1. CdKCl3 [Pnma], free carriers (electrons): HSE06 + SOC 300 K Seebeck coefficient when doped to 1e+18 carriers per cubic centimeter -382 uV/K, 300 K Seebeck coefficient when doped to 1e+19 carriers per cubic centimeter -193 uV/K, 300 K Seebeck coefficient when doped to 1e+20 carriers per cubic centimeter -60 uV/K
2. ZrSeTe [C2/m]: rev-vdW-DF2 theoretical band-gap energy 0.00 eV
3. V4NiGa [Cmmm]: r²SCAN dNN(Ni–Ga) 2.51 Å, first-neighbor distance r(V–V) 2.51 Å
4. Mn3N2 [R-3c]: r²SCAN average volume per atom 10.7 Å^3/atom
5. Au3Nb [P4/nmm]: PBEsol near-Fermi-level density of states (DOS, window half-width ≈ 0.2 eV) 0.758 states/eV per atom
6. SnPdSm(101) slab [Pnma], terminated by Sm over SnPdSm: r²SCAN electron work function 3.19 eV
7. Ag2CeSrF8 [Pmmm]: r²SCAN energy above the convex hull 25 meV per atom, cohesive energy Ec 4.65 eV/atom, density 5.36 g/cc
8. 3C-SiC [F-43m], Li on Si's site: HSE06 ZPL position for hole capture by a center of charge -1 1.26 eV, lattice reorganization energy λ (h⁺ capture, initial q = -1) 0.36 eV, ⟨ħω⟩ (h⁺ capture, initial q = -1) 74 meV, lower limit of the Huang-Rhys parameter for hole capture at q = -1 4.8, classical activation barrier to radiationless hole capture at a centre of charge -1 0.58 eV, peak emission energy Eem for hole capture at charge -1 (if radiative) 0.91 eV
9. a-Zr0.83Hf0.09Ti0.08O2: r²SCAN (remark: a learned potential made the glass) low-frequency dielectric constant 23.541
10. crystalline Mo3Pt/a-Al2O3, with 2 interfacial O atoms per nm²: r²SCAN (remark: a learned potential made the glass) separated-electrode WF 4.924 eV, W_sep (unrelaxed) 2.243 J/m²
11. PtNi3Ag3O8 [C2/m]: r2SCAN+U net spin magnetic moment including spin–orbit interaction 3.03 μB per formula unit
12. a-Ta0.55Ba0.19Ge0.15Si0.11O2.085: r2SCAN+rVV10 (remark: a learned potential made the glass; this method failed its lab check; its conductivities tend to be low) AF thermal conductivity at 100 K 0.302 W/(m·K), AF thermal conductivity at 150 K 0.388 W/(m·K), AF thermal conductivity at 200 K 0.449 W/(m·K), AF thermal conductivity at 250 K 0.493 W/(m·K), AF thermal conductivity at 400 K 0.572 W/(m·K), AF thermal conductivity at 500 K 0.599 W/(m·K)
13. CoPtFe3Mn3 [P4mm]: PBEsol (remark: doubtful) magnetic moment 0.69 μ_B/atom
14. HgNiO2 [R-3m]: r2SCAN+U n-type DOS effective mass 0.62 m0, conduction-band effective DOS at 300 K 1.2e+19 cm^-3, spacing of the two lowest conduction bands in the spin channel of the CBM 0.22 eV, effective hole mass 2.6 m0, mdh* 3.9 m0, 300 K effective density of valence-band states NV 2e+20 cm^-3
15. Ca2MgBiN [P4/mmm]: r2SCAN + SOC (remark: The undoped crystal's own electrons and holes change the coefficient by 10 μV/K or more up to 10²⁰ per cm³ at 300 K, up to 10²⁰ at 600 K and up to 10²⁰ at 900 K, and the second set's often at heavier doping and lower temperature too. Those values hang on the overlap, and on giving electrons and holes the same relaxation time. r2SCAN can close a real gap. HSE06 gives these bands no gap) intrinsic Seebeck coefficient along the a axis at 300 K -7 uV/K, intrinsic Seebeck coefficient along the a axis at 600 K -33 uV/K, intrinsic Seebeck coefficient along the a axis at 900 K -56 uV/K, intrinsic Seebeck coefficient along the c axis at 300 K 60 uV/K, intrinsic Seebeck coefficient along the c axis at 600 K 65 uV/K, intrinsic Seebeck coefficient along the c axis at 900 K 68 uV/K
16. CoYTeO6 [P-31c]: r2SCAN+U high-frequency dielectric constant 4.29, ε0 − ε∞ 7.60, optical refractive index 2.07, Δn 0.202, normal-incidence reflectivity from ε∞ 0.121, electronic polarizability 13.3 Å³ per formula unit